With rev-vdW-DF2, we obtain for PbP (P-3m1) a volume of the conventional unit cell of 97.83 Å³ and a number of atoms in the cell of 4.

Calculations on NbNiGe (I4/mmm) with DFT (PBEsol) yield a unit cell volume (Z = 4) of 168.5 Å³ and a volume per atom of 14.04 Å³.

Calculations on MgCdSn<sub>2</sub>O<sub>4</sub> (Pm) with DFT (PBE) yield a unit cell volume of 139.5 Å³, a number of formula units Z of 1 and a volume per atom of 17.44 Å³.

Calculations on BaAgBr6 (R-3m) with DFT (r2SCAN) yield a unit cell volume (hexagonal axes, Z = 3) of 760.4 Å³.

With PET-OMat-S (machine-learned potential), we obtain for SnGeSi<sub>2</sub>C<sub>4</sub> (Pm) a volume of the conventional unit cell of 98.75 Å³ and a number of formula units Z of 1.

With DFT (r2SCAN), we obtain for CuAl2-type dichromium boride a conventional cell volume (12 atoms) of 110.5 Å³.

Calculations on KLiTe (P4/nmm) with vdW-DF-C09 yield a unit cell volume (6 atoms) of 175.4 Å³.

With MACE-MPA-0 (machine-learned potential), we obtain for W2B3 (Cmcm) a unit cell volume of 187.8 Å³ and a number of formula units Z of 4.

With GFN1-xTB (tight binding), we obtain for Be<sub>3</sub>ZnTe<sub>4</sub> (P-43m) a unit cell volume (8 atoms) of 184.7 Å³.

With AM05, we obtain for Rb2YScSe4 (P2/m) a unit cell volume (Z = 1) of 229.8 Å³.

Calculations on ordered HgTe<sub>0.2</sub>S<sub>0.8</sub> (I-4) with r²SCAN+rVV10 yield a conventional cell volume (20 atoms) of 543.8 Å³.

With DFT (r2SCAN), we obtain for PtIn (C2/m) a conventional cell volume (16 atoms) of 311.2 Å³.

With r²SCAN+U+rVV10, we obtain for KMgCrBr<sub>6</sub> (P-31c) a cell volume V (18 atoms) of 549.4 Å³.

With hybrid DFT (HSE06), we obtain for TaVW6 (Cmmm) a cell volume of 251.2 Å³ and a number of atoms in the cell of 16.

With DFT (r2SCAN), we obtain for Sc<sub>4</sub>NiRu<sub>2</sub> (R-3m) a unit cell volume (hexagonal axes) of 379.9 Å³, a number of formula units Z of 3 and a volume per atom of 18.09 Å³.

With WC, we obtain for CuAu-ordered InGaSb2 (P-4m2) a volume of the conventional unit cell of 128.5 Å³ and a number of atoms in the cell of 4.

Calculations on Ca2(O2)Cl3 (C2/m) with DFT (r2SCAN) yield a unit cell volume (14 atoms) of 308.4 Å³.

Calculations on In<sub>5</sub>N<sub>4</sub>P (I-4m2) with DFT (PBEsol) yield a unit cell volume (20 atoms) of 344.0 Å³.

With optB88-vdW, we obtain for beta-lithium aluminide a unit cell volume (16 atoms) of 256.6 Å³.

Calculations on Cu6CrO8 (Fm-3m) with hybrid DFT (HSE06) yield a unit cell volume of 734.4 Å³ and a number of formula units Z of 4.

Calculations on Fe<sub>4</sub>Pt<sub>3</sub>Co (P-1) with DFT (r2SCAN) yield a unit cell volume (Z = 1) of 107.0 Å³.

Calculations on Y<sub>2</sub>H<sub>3</sub>Se (P4/nmm) with r²SCAN+rVV10 yield a unit cell volume of 170.2 Å³, a number of formula units Z of 2 and a volume per atom of 14.18 Å³.

With DFT (r2SCAN), we obtain for Ni<sub>4</sub>Al<sub>3</sub> (I4/mmm) a volume of the unit cell of 166.0 Å³, a number of formula units Z of 2 and a volume per atom of 11.86 Å³.

With DFT (PBEsol), we obtain for MoGeC2 (R3m) a unit-cell volume (hexagonal axes) of 148.1 Å³, a number of formula units Z of 3 and a volume per atom of 12.34 Å³.

With DFT (r2SCAN), we obtain for KMn<sub>3</sub>AsTe<sub>2</sub> (C2/m) a cell volume V (28 atoms) of 820.7 Å³ and a volume per atom of 29.31 Å³.

With DFT (PBE), we obtain for K3Cl2Br (P3m1) a unit cell volume (Z = 1) of 203.1 Å³.

Calculations on MgHfZn (P4/nmm) with N12 yield a unit-cell volume of 112.6 Å³, a number of atoms in the cell of 6 and a volume per atom of 18.76 Å³.

Calculations on Lu<sub>2</sub>Mn<sub>3</sub>NiGe<sub>4</sub> (C222) with DFT (r2SCAN) (remark: doubtful) yield a cell volume V (Z = 2) of 338.3 Å³.

With r²SCAN+rVV10, we obtain for BaGe<sub>3</sub> (P6<sub>3</sub>/mmc) a unit cell volume of 204.1 Å³ and a number of atoms in the cell of 8.

With MACE-MPA-0 (machine-learned potential), we obtain for In<sub>4</sub>Al<sub>3</sub>Sb<sub>4</sub>As<sub>3</sub> (R3m) a unit cell volume (hexagonal axes, 42 atoms) of 1275 Å³.

With r²SCAN+U, we obtain for LuCuO<sub>3</sub> (P-1) a cell volume V of 118.5 Å³ and a number of formula units Z of 2.

Calculations on Sr3NiO4 (I4/mmm) with r²SCAN+U yield a cell volume of 243.2 Å³, a number of formula units Z of 2 and a volume per atom of 15.20 Å³.